Simulation summary

With r2SCAN meta-GGA, we obtain for BaGa4O7 (P63/m) a sum of the elastic compliance constants s11 and s12 at 0 K of 3.17 1/TPa, an elastic compliance S13 at 0 K of -0.94 1/TPa and an elastic compliance S33 at 0 K of 4.27 1/TPa.
With r2SCAN meta-GGA, we obtain for GdAg9Au17 (Cm) a K0 of 128 GPa.
Calculations on Ca5Mg4Ga (P4/mmm) with r2SCAN meta-GGA yield a mean Ca Bader volume of 17.6 Å^3, a mean Mg Bader volume of 42.1 Å^3 and a mean Ga Bader volume of 40.9 Å^3.
With r²SCAN with HSE06 band edges, we obtain for Mg on In's site in Ag2InBS4 (I-4) (in the growth that favours it most) a ΔEf(q = 0) with the Fermi energy at the VBM of 0.99 eV and a ΔEf(q = -1) with the Fermi energy at the VBM of 1.10 eV.
Calculations on stannite-type Cu2HgSnS4 with r2SCAN meta-GGA yield an a-axis thermal pressure coefficient at 300 K of 2.1 MPa/K, a ∂Pb/∂T at constant strain at 300 K of 2.1 MPa/K and a thermal pressure slope ∂Pth/∂T along c at 300 K of 1.9 MPa/K.
Calculations on Ir2P2TeS (P21) with HSE06 hybrid DFT yield a volume per atom of 16.7 A^3/atom.
With HSE06 + spin-orbit coupling, we obtain for holes in Sn5Se7 (C2/m) a Seebeck coefficient (1e+20 cm⁻³ doping, 600 K) of 12 μV K⁻¹ and a Seebeck coefficient (1e+21 cm⁻³ doping, 600 K) of 24 μV K⁻¹.
Calculations on electrons in antiperovskite Rb3AuO (Pm-3m) with r²SCAN + spin-orbit coupling (remark: The undoped crystal's own electrons and holes change the coefficient by 10 μV/K or more up to 10¹⁸ per cm³ at 300 K, up to 10²⁰ at 600 K and up to 10²⁰ at 900 K, and the second set's often at heavier doping and lower temperature too. Those values hang on the gap, and on giving electrons and holes the same relaxation time. r2SCAN usually makes a gap too narrow. HSE06 gives these bands a gap of 0.94 eV) yield a Seebeck coefficient (1e+18 cm⁻³ doping, 600 K) of -98 μV K⁻¹, a Seebeck coefficient (1e+19 cm⁻³ doping, 600 K) of -121 μV K⁻¹, a Seebeck coefficient (1e+20 cm⁻³ doping, 600 K) of -164 μV K⁻¹ and a Seebeck coefficient (1e+21 cm⁻³ doping, 600 K) of -62 μV K⁻¹.
Calculations on the (110) surface of GaAlNP (Pmc21) (9.1 Å film) with HSE06 hybrid DFT yield a conduction band minimum below the vacuum level of 3.52 eV.
Calculations on Mg8Ag6Sn (R-3) with DFT (PBEsol) (remark: without LO-TO splitting) yield a highest-frequency Γ mode without LO–TO splitting of 274 cm⁻¹.
With DFT (PBEsol), we obtain for SrMnSn3 (Pm-3m) (remark: not the ground state) a K0 of 51 GPa.
Calculations on BaAlP2O8 (P-3m1) with r2SCAN meta-GGA yield a heat of formation of -2.74 eV/atom.
Calculations on Rh2Ge on GaN(10-10) with r2SCAN meta-GGA yield an interface energy per unit area of 1.64 J/m².
Calculations on rhombohedral Ga2O3 (01-12) covered by GaP (110) with r²SCAN+rVV10 yield a work of separation (WoS) of 0.87 J/m², a shortest nearest-neighbour distance across the interface of 1.67 Å and an interfacial dipole shift of 0.73 eV.
With r2SCAN meta-GGA, we obtain for ZrTa5Nb6 (Immm) an electronic density of states N(EF) with SO coupling of 1.44 per eV per atom and a cohesive energy Ec including the spin-orbit interaction of 6.74 eV/atom.
With r2SCAN meta-GGA, we obtain for Au5In2 (C2/m) a Drude plasma frequency of 6.65 eV, a vF,rms of 10.5 ×10⁵ m/s, a product of electrical resistivity ρ and carrier mean free path λ of 12.4 ×10⁻¹⁶ Ω m², an ωp,min of 5.87 eV, a maximum plasma frequency of 7.65 eV and a product of resistivity and electron mean free path along the most favourable axis of 9.20 ×10⁻¹⁶ Ω m².
With BEEF-vdW, we obtain for MgBiO3 (R-3) (remark: without LO-TO splitting) a highest-frequency Γ mode without LO–TO splitting of 521 cm⁻¹.
With r²SCAN+rVV10, we obtain for the (0001) surface of Mg2Ga2Se3S2 (P-3m1) (ending in Se over Ga) a surface energy γ of 0.13 J/m².
Calculations on a film of crystalline Ir3Zn on a-HfO2, with 2 O/nm² at the interface with r²SCAN with HSE06 band edges (remark: a learned potential made the glass; doubtful) yield a p-type Schottky barrier height of 2.665 eV.
Calculations on BeZnCd4Se6 (Cm) (at the lattice parameters of BeZnCd4S6) with DFT (PBEsol) yield a lowest ω_opt(Γ) (< 0 if imaginary) of 15.85 cm⁻¹, an average ε∞ of 7.221 and a static refractive index n(0) averaged over directions of 2.687.
With the study of doping limits (r²SCAN, against HSE06's band edges), we obtain for K7NaSn8O12 (R3) an EF − EV at the p-type doping limit of -0.95 eV and an n-type Fermi-level limit below EC of 0.61 eV.
With r²SCAN+U, we obtain for NiVF4 (Cmmm) a theoretical smallest direct gap of 1.45 eV.
With r²SCAN+rVV10, we obtain for C13H14N2O4 (P21) a hole effective mass along b of 1.6 m_e, a hole eff. mass (2° from a) of 7.0 m_e and a mh at 2° to the (001) plane normal of 18 m_e.
With HSE06 hybrid DFT, we obtain for Cs2As3 (Fmmm) a theoretical band gap of 0.91 eV.